Computed values

Q: What does GGA-PBE give for tetragonal LuAu₂ (#139)?
A: The ΔE_f is -0.86 eV atom⁻¹.

Q: What does r2SCAN meta-GGA give for tetragonal NaCo₄O₈ (#87)?
A: The ΔE_f is -1.33 eV atom⁻¹.

Task: estimate the r2SCAN+rVV10 result for tetragonal Na₂Ba₃Po₂F₄ (#139).
Answer: ΔE_f -2.89 eV atom⁻¹

Task: estimate the r2SCAN+rVV10 result for orthorhombic Ca₂Ir₂Ge (#71).
Answer: ΔE_f -0.61 eV atom⁻¹

Q: What does r2SCAN+U give for tetragonal Ba₂CoRuO₆ (#139)?
A: The ΔE_f is -2.10 eV atom⁻¹.

Q: What does DFT-LDA give for trigonal BeZnSeTe (#156)?
A: The ΔE_f is -0.53 eV atom⁻¹.

Task: estimate the r2SCAN meta-GGA result for hexagonal Al₃BC₃ (#185).
Answer: ΔE_f -0.21 eV atom⁻¹

Q: What does DFT-LDA give for tetragonal CoNiAl₂ (#123) (remark: doubtful: it includes the strain energy of another functional's geometry)?
A: The ΔE_f is -0.64 eV atom⁻¹.